Simulation summary

| Formula | Space group | Method | Unit-cell volume [Å³] | Number of formula units Z | Volume per atom [Å³] |
|---|---|---|---|---|---|
| Al4GaP5 | I-4 | PET-MAD-S 1.6 (machine-learned potential) | 409.3 | 2 | 20.47 |